Computed values

According to r2SCAN meta-GGA, the lithium tin fluoride Li₂SnF₆ (P4₂/mnm) has a unit cell volume of 201.2 Å³, a number of atoms in the cell of 18 and a volume per atom of 11.18 Å³.

According to MACE-MPA-0+D3(BJ) (machine-learned potential), wurtzite InN (P6₃mc) has a unit cell volume of 63.24 Å³ and a number of atoms in the cell of 4.

According to DFT (PBEsol), intermetallic VCu (P4/mmm) has a unit cell volume (Z = 1) of 24.35 Å³ and a volume per atom of 12.18 Å³.

At the DFT-LDA level, the magnesium copper oxide Mg₃CuO₄ (Cm) shows a unit cell volume of 344.7 Å³ and a number of atoms in the cell of 32.

According to PBE+U, the thallium titanium chromium oxide Tl₂Ti₇Cr₂O₁₉ (C2/m) has a unit cell volume of 754.2 Å³ and a number of formula units Z of 2.

At the r2SCAN meta-GGA level, Al₈VMo₃N₁₆H₈ (P6₃/mmc) shows a unit cell volume of 680.4 Å³ and a number of formula units Z of 2.

At the r2SCAN meta-GGA level, the zirconium tantalum antimonide ZrTaSb (Pnma) shows a unit cell volume (12 atoms) of 249.8 Å³.

At the HISS level, intermetallic VRh₇ (Fm3̄m) shows a unit cell volume (Z = 4) of 423.2 Å³.

At the r²SCAN+rVV10 level, intermetallic NiCu₂Zn₅ (P4/mmm) shows a unit cell volume of 98.72 Å³, a number of formula units Z of 1 and a volume per atom of 12.34 Å³.

According to r2SCAN meta-GGA, the uranium plutonium sulfide UPu₂S₅ (Pnma) has a unit cell volume (Z = 4) of 705.6 Å³.

According to DFT-LDA, Na₄SeSO₈ (F222) has a unit cell volume of 705.9 Å³ and a number of atoms in the cell of 56.

At the DFT (PBE) level, Ba₃CaP₂O (P4/mmm) shows a unit cell volume of 240.8 Å³ and a number of atoms in the cell of 7.

According to DFT (PBE), intermetallic Pt₃Al₂ (Pnma) has a unit cell volume (20 atoms) of 297.6 Å³.

At the r²SCAN+D3(BJ) level, C₁₂H₁₀Cl₂CdN₂O₄ (P1̄) shows a unit cell volume of 337.2 Å³ and a number of formula units Z of 1.

At the r²SCAN+rVV10 level, K₂TiSe₂S (C2/c) shows a unit cell volume of 681.8 Å³ and a number of formula units Z of 4.

According to r²SCAN+D3(BJ), PtSSe (R3̄m) has a unit cell volume (hexagonal axes, Z = 6) of 364.3 Å³.

At the r²SCAN+rVV10 level, the potassium magnesium arsenide KMg₄As₃ (P4/mmm) shows a unit cell volume (8 atoms) of 200.3 Å³.

According to PET-OMat-S (machine-learned potential), the barium calcium zinc selenide BaCaZnSe₃ (Cmcm) has a unit cell volume (24 atoms) of 680.1 Å³.

At the DFT (PBEsol) level, Ir₆Pt₂B₈IBr₂ (P1̄) shows a unit cell volume of 715.2 Å³ and a number of formula units Z of 2.

According to r2SCAN meta-GGA, the yttrium zirconium nitride Y₃Zr₂N₄ (P3̄m1) has a unit cell volume of 137.1 Å³ and a number of formula units Z of 1.

According to rev-vdW-DF2, WVSeTe₃ (P3m1) has a unit cell volume (Z = 1) of 144.0 Å³.

According to r²SCAN+rVV10, vacancy-ordered double perovskite Rb2PdBr6 (Fm-3m) has a unit cell volume (36 atoms) of 1095 Å³ and a volume per atom of 30.43 Å³.

According to r2SCAN meta-GGA, Sc₆P₂S (P2₁/c) has a unit cell volume (Z = 2) of 359.5 Å³ and a volume per atom of 19.97 Å³.

According to HISS+SOC, LaPtNiAl (R3m) has a unit cell volume (hexagonal axes, 12 atoms) of 236.2 Å³ and a volume per atom of 19.68 Å³.

According to r²SCAN+rVV10, Na₂Ba₃C₆S₄ (R3̄m) has a unit cell volume (hexagonal axes, Z = 3) of 928.3 Å³.

At the r2SCAN meta-GGA level, Cd₄Be₃Si₃O₁₂Te (P4̄3n) shows a unit cell volume of 633.9 Å³ and a number of atoms in the cell of 46.

According to r2SCAN meta-GGA, Ra2Ru7O18 (P-1) has a unit cell volume of 333.4 Å³ and a number of atoms in the cell of 27.

According to r2SCAN meta-GGA, intermetallic RhPt₃ (Fmmm) has a unit cell volume of 238.3 Å³ and a number of formula units Z of 4.

At the r²SCAN+rVV10 level, In(SH)Se (Cmc2₁) shows a unit cell volume of 337.0 Å³ and a number of formula units Z of 4.

At the r2SCAN meta-GGA level, Lu2Co2Al (Immm) shows a unit cell volume of 171.0 Å³ and a number of formula units Z of 2.

At the WC level, intermetallic Zr₂AuIn₃ (R3̄m) shows a unit cell volume (hexagonal axes) of 372.1 Å³ and a number of formula units Z of 3.

According to PET-MAD-S 1.6 (machine-learned potential), the barium tungsten aluminum oxide Ba₂WAlO₆ (Fm3̄m) has a unit cell volume (Z = 4) of 496.2 Å³.